Simulation summary

r2SCAN predicts that Pt2Si on Si(001), with interfacial Ga has an interface energy per unit area of 0.60 J/m2.